DFT results

rev-vdW-DF2 predicts that Zr5S2Se4Te4 in No. 156 has a unit cell volume of 396.9 Å³ and a number of atoms in the cell of 15.